Au₂PuBr₆ in C2/c, monoclinic by r2SCAN+rVV10 → energy above the convex hull 72 meV per atom, E_coh 3.11 eV/atom, DOS(EF) 0.54 per eV per atom, unrenormalised electronic heat capacity coefficient 11.34 mJ/(mol K²), theoretical density 6.55 g/cc, ΔEf with SOC -0.858 eV/atom
Zr₈Ga₄CN₃ in P-3m1, trigonal by DFT-r2SCAN → energy above the convex hull 75 meV per atom, E_coh 6.09 eV/atom, DOS(EF) 0.33 per eV per atom, unrenormalised electronic heat capacity coefficient 12.3 mJ/(mol K²), theoretical density 6.76 g/cc
CaAl₁₂ in I4/mmm, tetragonal by DFT-r2SCAN → energy above the convex hull 40 meV per atom, E_coh 3.52 eV/atom, DOS(EF) 0.39 per eV per atom, unrenormalised electronic heat capacity coefficient 11.8 mJ/(mol K²), theoretical density 2.63 g/cc
Hf₄C₂As in Cmcm, orthorhombic by DFT-r2SCAN → energy above the convex hull 48 meV per atom, E_coh 7.22 eV/atom, DOS(EF) 0.25 per eV per atom, unrenormalised electronic heat capacity coefficient 4.13 mJ/(mol K²), theoretical density 12.41 g/cc, ΔEf with SOC -1.006 eV/atom
Sc₃RuPd₂Ge₃ in Amm2, orthorhombic by DFT-r2SCAN → energy above the convex hull 9 meV per atom, E_coh 5.17 eV/atom, DOS(EF) 0.45 per eV per atom, unrenormalised electronic heat capacity coefficient 9.54 mJ/(mol K²), theoretical density 7.31 g/cc
ScZrSb2 in R-3m by r2SCAN+rVV10 → energy above the convex hull 52 meV per atom, E_coh 4.88 eV/atom, DOS(EF) 0.55 per eV per atom, unrenormalised electronic heat capacity coefficient 5.20 mJ/(mol K²), theoretical density 6.35 g/cc, ΔEf with SOC -0.932 eV/atom
ScFeC₂ in P4/nmm, tetragonal by DFT-r2SCAN → energy above the convex hull 39 meV per atom, E_coh 6.27 eV/atom, DOS(EF) 0.27 per eV per atom, unrenormalised electronic heat capacity coefficient 2.56 mJ/(mol K²), theoretical density 5.00 g/cc
Na₃Mn₃CrS₈ in R-3m, rhombohedral by DFT-r2SCAN → energy above the convex hull 26 meV per atom, E_coh 3.75 eV/atom, DOS(EF) 0.31 per eV per atom, unrenormalised electronic heat capacity coefficient 10.8 mJ/(mol K²), theoretical density 3.15 g/cc
FeCoRh₄ in P4/mmm, tetragonal by DFT-r2SCAN → energy above the convex hull 74 meV per atom, E_coh 5.21 eV/atom, DOS(EF) 1.13 per eV per atom, unrenormalised electronic heat capacity coefficient 15.96 mJ/(mol K²), theoretical density 11.08 g/cc
CeGdOs₂P₂O₂ in P4mm, tetragonal by DFT-r2SCAN → energy above the convex hull 0.0 meV per atom, E_coh 6.64 eV/atom, DOS(EF) 0.58 per eV per atom, unrenormalised electronic heat capacity coefficient 10.88 mJ/(mol K²), theoretical density 9.88 g/cc, ΔEf with SOC -2.034 eV/atom
ordered MgIn₂.₅Ga₀.₅ in Cmcm, orthorhombic by DFT-r2SCAN → energy above the convex hull 54 meV per atom, E_coh 2.32 eV/atom, DOS(EF) 0.41 per eV per atom, unrenormalised electronic heat capacity coefficient 3.88 mJ/(mol K²), theoretical density 6.05 g/cc
Ca₂CrAl₃ in P6₃/mmc, hexagonal by DFT-r2SCAN → energy above the convex hull 15 meV per atom, E_coh 3.34 eV/atom, DOS(EF) 0.42 per eV per atom, unrenormalised electronic heat capacity coefficient 6.00 mJ/(mol K²), theoretical density 2.75 g/cc